First-principles data

UNb2O7 (space group Cmcm)
functional: r²SCAN+U
interband ε2 (3 eV): 0.51
interband ε2 (5 eV): 6.5

NaLiSeO$_{4}$ (space group I$\bar{4}$), N substituting for O (NO), x_N = 6.25%
functional: r²SCAN+rVV10
remark: doubtful
calculated widest gap near the Fermi level: 2.009 eV

ZnFeCrO$_{4}$ (space group Imma)
functional: r²SCAN+U
energy above hull: 0.0 meV/atom
density: 5.34 g/cm³

NaLa2SbO6 (space group R-3)
functional: r²SCAN
electrons per atom (filled shells, La 5d): 1.1
band centre from the valence band top (filled shells, La 5d): -2.09 eV
electrons per atom (filled shells, La 4f): 0.2
band centre from the valence band top (filled shells, La 4f): -1.35 eV
electrons per atom (filled shells, Sb 5s): 0.7
band centre from the valence band top (filled shells, Sb 5s): -7.00 eV